Calculated properties

Within bond-order (force field), zinc-blende ZnTe (sheared by +4.5% between the [001] and [110] axes) is found to have a strain energy of 4.527 meV atom⁻¹ and a shearing stress of 1.163 GPa.